[DFT-r2SCAN] AgPuTiS4 (Imma): average volume of silver atoms by Bader partitioning = 22.9 Å³, average volume of plutonium atoms by Bader partitioning = 19.7 Å³, average volume of titanium atoms by Bader partitioning = 9.3 Å³, average volume of sulfur atoms by Bader partitioning = 26.2 Å³
[DFT-r2SCAN] Pd4NiAgSn2 (P4/nmm): DOS near EF (about ±0.4 eV) = 0.535 states/eV per atom
[DFT-r2SCAN] OsSbSe (P2_1/c), absolute temperature 600 K: 50% thermal conductivity accumulation frequency at 100 nm grain size = 86 cm⁻¹, 90% thermal conductivity accumulation frequency at 100 nm grain size = 151 cm⁻¹
[r²SCANh] Al2SiTe (I-42d): formation enthalpy = -0.22 eV atom⁻¹
[DFT-r2SCAN] HfTi3C2S2 (P3m1): maximum ρλ over the transport axes = 48.5 ×10⁻¹⁶ Ω m²
[DFT-r2SCAN] La6MgAl5 (Cmmm): Fermi-level density of states = 0.53 per eV per atom
[DFT-r2SCAN] CrCoIrAl (F-43m): Js = 0.69 T, spin polarization at the Fermi level = 97 %
[HISS] SrMgAu2Zn2 (P-3m1): calculated E_gap = 0.00 eV